{"formula": "PdZnF4", "sg": "I-4", "xc": "PBEsol", "unit cell volume (12 atoms) [Å³]": 185.4}
{"formula": "monoclinic CaNb4Se8", "sg": "#12", "xc": "r²SCAN", "unit cell volume (26 atoms) [Å³]": 634.9, "volume per atom [Å³]": 24.42}
{"formula": "monoclinic Dy4Fe3C5", "sg": "#12", "xc": "PBE", "unit cell volume [Å³]": 359.0, "number of formula units Z": 2}
{"formula": "orthorhombic Y8C2BiP3", "sg": "#38", "xc": "PET-OMat-S (machine-learned potential)", "unit-cell volume (Z = 2) [Å³]": 655.1, "volume per atom [Å³]": 23.40}